Simulation summary

r2SCAN and HSE06 gives Gd$_{2}$Ti$_{2}$O$_{7}$ (gadolinium titanium oxide) [No. 36] a highest polar LO phonon frequency of 889 cm⁻¹.

r2SCAN+U and HSE06 gives K2Co3V2O8(OH)2 [C2/m] a highest polar LO phonon frequency of 3589 cm⁻¹.

r2SCAN gives Mg$_{2}$ZnAs$_{2}$ (magnesium zinc arsenide) [No. 156] a highest polar LO phonon frequency of 317 cm⁻¹.

r2SCAN predicts that elpasolite InNaCs$_{2}$F$_{6}$ has a highest polar LO phonon frequency of 465 cm⁻¹.

r2SCAN predicts that Y$_{2}$HfO$_{5}$ (yttrium hafnium oxide) [No. 15] has a highest polar LO phonon frequency of 708 cm⁻¹.

r2SCAN gives Cs$_{2}$TeOF$_{4}$ [No. 63] a highest polar LO phonon frequency of 853 cm⁻¹.

r2SCAN gives Sr$_{3}$SmRhO$_{6}$ (strontium samarium rhodium oxide) [No. 167] a highest polar LO phonon frequency of 585 cm⁻¹.

r2SCAN gives HgSO$_{4}$ [No. 31] a highest polar LO phonon frequency of 1188 cm⁻¹.

r2SCAN predicts that Cs3AuGe4 [Pmmn] has a highest polar LO phonon frequency of 265 cm⁻¹.

r2SCAN+U and HSE06 predicts that KFeMo$_{2}$O$_{8}$ (potassium iron molybdenum oxide) [No. 15] has a highest polar LO phonon frequency of 981 cm⁻¹.

r2SCAN and r2SCAN+rVV10 gives HgCd2Te3 [Cmc21] a highest polar LO phonon frequency of 161 cm⁻¹.

r2SCAN gives ZnPtC$_{4}$N$_{4}$ [No. 132] a highest polar LO phonon frequency of 2257 cm⁻¹.